With r2SCAN, we obtain for Li₄RuPdGa₂ in P4̄m2, no. 115 a states at the Fermi level per eV per atom of its element (Ru 4d) of 0.83, a states at the Fermi level per eV per atom of its element (Pd 4d) of 0.15, a states at the Fermi level per eV per atom of its element (Ga 4s) of 0.044 and a states at the Fermi level per eV per atom of its element (Ga 4p) of 0.47. With r2SCAN, we obtain for Pd₄Pt in R3̄m, no. 166 a volume of 15.0 Å³ per atom. With r2SCAN, we obtain for ordered Mg₀.₂₅Zn₀.₇₅CO₃ in R3̄, no. 148 an energy of formation of -1.73 eV per atom. With r2SCAN+rVV10, we obtain for trigonal Ge₂Sb₂Te₅ (101̄0) (terminated by Te (out of SbTe₂), with SbTe (out of SbTe₂) and Ge₂Te beneath) an outer atoms move out from slab middle (Te) of 0.06 Å. With r2SCAN+rVV10, we obtain for KMgAs in P4/nmm a vibrational free energy (50 K) of 30 meV/atom, a vibrational free energy (100 K) of 26 meV/atom, a vibrational free energy (200 K) of 6 meV/atom, a vibrational free energy (298 K) of -25 meV/atom, a vibrational free energy (600 K) of -162 meV/atom and a vibrational free energy (1000 K) of -403 meV/atom. With HSE06, we obtain for ZrTi2SiO8 in Cmmm a calculated band gap of 3.51 eV. Calculations on Ca₅Ga₂As₆ in Pbam, no. 55 with r2SCAN+SOC (remark: The undoped crystal's own electrons and holes change the coefficient by 10 μV/K or more up to 10¹⁹ per cm³ at 600 K and up to 10²⁰ at 900 K, and the second set's often at heavier doping and lower temperature too. Those values, of which some even have their sign reversed, hang on the gap, and on giving electrons and holes the same relaxation time. r2SCAN usually makes a gap too narrow. HSE06 gives these bands a gap of 0.69 eV) yield a undoped Seebeck coefficient (a, 300 K) of -557 μV/K, a undoped Seebeck coefficient (a, 600 K) of -307 μV/K, a undoped Seebeck coefficient (a, 900 K) of -220 μV/K, a undoped Seebeck coefficient (b, 300 K) of -483 μV/K, a undoped Seebeck coefficient (b, 600 K) of -329 μV/K and a undoped Seebeck coefficient (b, 900 K) of -265 μV/K. With r2SCAN, we obtain for the (11-28) surface of Sr2ZnGeSi2 in P63/mmc a surface energy of 0.69 J/m².